La2HfPt3Ge4 (lanthanum hafnium platinum germanide) (P-4m2) was studied in r²SCAN, where its interband contribution to ε2 at 0.5 eV equals 40, its interband contribution to ε2 at 0.75 eV equals 25, its interband contribution to ε2 at 1 eV equals 24, its interband contribution to ε2 at 1.25 eV equals 22, its interband contribution to ε2 at 1.5 eV equals 19 and its interband contribution to ε2 at 2 eV equals 18.
Within r2SCAN+rVV10, Y2ZnTe (yttrium zinc telluride) (R-3m) is found to have an interband contribution to ε2 at 3 eV of 8.0 and an interband contribution to ε2 at 5 eV of 7.2.
Within r²SCAN, La3Rh7As4 (lanthanum rhodium arsenide) (C2/m) is found to have an interband contribution to ε2 at 3 eV of 14 and an interband contribution to ε2 at 5 eV of 8.7.
Within r²SCAN, Mg3Rh2Pt intermetallic (Cmmm) is found to have an interband contribution to ε2 at 0.5 eV of 62, an interband contribution to ε2 at 0.75 eV of 30, an interband contribution to ε2 at 1 eV of 21, an interband contribution to ε2 at 1.25 eV of 16, an interband contribution to ε2 at 1.5 eV of 16 and an interband contribution to ε2 at 2 eV of 16.